Calculated properties

[r²SCAN] monoclinic Cs2Cu2ZrTe4 (C2, monoclinic): E − E(C222 order, 100% unlike pairs) = 121.6 meV/atom